compound	symmetry	theory	result
Sc3Co7B2	R-3m	DFT (r2SCAN)	mean Bader effective charge QB of Sc 1.53 e; mean Bader effective charge QB of Co -0.51 e; mean Bader effective charge QB of B -0.51 e
C14H13N5O5	P-1	r2SCAN+rVV10	mean Bader effective charge QB of C 0.49 e; mean Bader effective charge QB of H 0.13 e; mean Bader effective charge QB of O -0.92 e; mean Bader effective charge QB of N -0.79 e
Ti8CO4	P-4m2	DFT (r2SCAN)	mean Bader effective charge QB of Ti 1.04 e; mean Bader effective charge QB of C -2.19 e; mean Bader effective charge QB of O -1.53 e
Sr3Al2Sb4	C2/c	r2SCAN+rVV10	mean Bader effective charge QB of Sr 1.43 e; mean Bader effective charge QB of Al 1.71 e; mean Bader effective charge QB of Sb -1.93 e
Ti3NbPt12	P4/mmm	DFT (r2SCAN)	mean Bader effective charge QB of Ti 1.69 e; mean Bader effective charge QB of Nb 1.70 e; mean Bader effective charge QB of Pt -0.56 e
Hf4Ni15Ga	P4/mmm	DFT (r2SCAN)	mean Bader effective charge QB of Hf 1.60 e; mean Bader effective charge QB of Ni -0.45 e; mean Bader effective charge QB of Ga 0.44 e
AgPd4Te8	F-43m	r2SCAN+rVV10	mean Bader effective charge QB of Ag 0.06 e; mean Bader effective charge QB of Pd -0.12 e; mean Bader effective charge QB of Te 0.06 e
C16H17ClO	P-1	r2SCAN+rVV10	mean Bader effective charge QB of C 0.06 e; mean Bader effective charge QB of H 0.03 e; mean Bader effective charge QB of O -1.21 e; mean Bader effective charge QB of Cl -0.26 e
AgIrSbO6	P-31c	DFT (r2SCAN)	mean Bader effective charge QB of Ag 0.99 e; mean Bader effective charge QB of Ir 2.16 e; mean Bader effective charge QB of Sb 2.97 e; mean Bader effective charge QB of O -1.02 e
LiBC2O4F2	Cmcm	DFT (r2SCAN)	mean Bader effective charge QB of Li 0.93 e; mean Bader effective charge QB of B 2.47 e; mean Bader effective charge QB of C 1.75 e; mean Bader effective charge QB of O -1.30 e; mean Bader effective charge QB of F -0.86 e
Ce2SF4	R-3m	r2SCAN+U	mean Bader effective charge QB of Ce 2.26 e; mean Bader effective charge QB of S -1.32 e; mean Bader effective charge QB of F -0.80 e
HoCuP2	P4/nmm	DFT (r2SCAN)	mean Bader effective charge QB of Ho 1.70 e; mean Bader effective charge QB of Cu 0.19 e; mean Bader effective charge QB of P -0.94 e
LaO	P63/m	r2SCAN+rVV10	mean Bader effective charge QB of La 1.44 e; mean Bader effective charge QB of O -1.44 e
Tl4SnSe3	I4/mcm	r2SCAN+rVV10	mean Bader effective charge QB of Tl 0.46 e; mean Bader effective charge QB of Sn 0.84 e; mean Bader effective charge QB of Se -0.89 e
CeNiBiH2	P63/mmc	DFT (r2SCAN)	mean Bader effective charge QB of Ce 1.58 e; mean Bader effective charge QB of Ni -0.20 e; mean Bader effective charge QB of Bi -0.51 e; mean Bader effective charge QB of H -0.44 e
CoP4O11	P-1	r2SCAN+U	mean Bader effective charge QB of Co 1.55 e; mean Bader effective charge QB of P 3.88 e; mean Bader effective charge QB of O -1.55 e
Fe2Rh5Cu	I4/mmm	DFT (r2SCAN)	mean Bader effective charge QB of Fe 0.75 e; mean Bader effective charge QB of Rh -0.32 e; mean Bader effective charge QB of Cu 0.11 e
Ga4Bi3As	P-43m	r2SCAN+rVV10	mean Bader effective charge QB of Ga 0.39 e; mean Bader effective charge QB of Bi -0.29 e; mean Bader effective charge QB of As -0.68 e
TiSi2O6	Pbca	DFT (r2SCAN)	mean Bader effective charge QB of Ti 2.41 e; mean Bader effective charge QB of Si 3.35 e; mean Bader effective charge QB of O -1.52 e
Zr3Co6Ga2	Im-3m	DFT (r2SCAN)	mean Bader effective charge QB of Zr 1.28 e; mean Bader effective charge QB of Co -0.51 e; mean Bader effective charge QB of Ga -0.40 e
Cs2SiTe2Se	C2/m	r2SCAN+rVV10	mean Bader effective charge QB of Cs 0.79 e; mean Bader effective charge QB of Si 1.45 e; mean Bader effective charge QB of Te -0.91 e; mean Bader effective charge QB of Se -1.20 e
ZnTaO3F	P-1	DFT (r2SCAN)	mean Bader effective charge QB of Zn 1.43 e; mean Bader effective charge QB of Ta 3.01 e; mean Bader effective charge QB of O -1.22 e; mean Bader effective charge QB of F -0.78 e
La4Rh3	I-43d	DFT (r2SCAN)	mean Bader effective charge QB of La 1.24 e; mean Bader effective charge QB of Rh -1.65 e
CoSnSe3	P21/m	r2SCAN+rVV10	mean Bader effective charge QB of Co 0.60 e; mean Bader effective charge QB of Sn 1.05 e; mean Bader effective charge QB of Se -0.55 e
InWO4F	C2/m	DFT (r2SCAN)	mean Bader effective charge QB of In 2.16 e; mean Bader effective charge QB of W 3.01 e; mean Bader effective charge QB of O -1.11 e; mean Bader effective charge QB of F -0.75 e
Sc6InAs2Te3	C2/m	DFT (r2SCAN)	mean Bader effective charge QB of Sc 1.58 e; mean Bader effective charge QB of In -1.66 e; mean Bader effective charge QB of As -1.86 e; mean Bader effective charge QB of Te -1.36 e
Pd5In	Cmmm	DFT (r2SCAN)	mean Bader effective charge QB of Pd -0.18 e; mean Bader effective charge QB of In 0.88 e
Sr3In2Al2	Immm	DFT (r2SCAN)	mean Bader effective charge QB of Sr 1.34 e; mean Bader effective charge QB of In -1.69 e; mean Bader effective charge QB of Al -0.32 e
Fe3Rh3Si2	R3m	DFT (r2SCAN)	mean Bader effective charge QB of Fe 0.48 e; mean Bader effective charge QB of Rh -0.74 e; mean Bader effective charge QB of Si 0.39 e
YSb3Te6	P21/m	r2SCAN+rVV10	mean Bader effective charge QB of Y 1.82 e; mean Bader effective charge QB of Sb 0.62 e; mean Bader effective charge QB of Te -0.61 e
LiTlGe2Cl6	C2/c	r2SCAN+rVV10	mean Bader effective charge QB of Li 0.92 e; mean Bader effective charge QB of Tl 0.78 e; mean Bader effective charge QB of Ge 1.15 e; mean Bader effective charge QB of Cl -0.67 e
LaCu2Al	R-3m	DFT (r2SCAN)	mean Bader effective charge QB of La 1.40 e; mean Bader effective charge QB of Cu -1.19 e; mean Bader effective charge QB of Al 0.99 e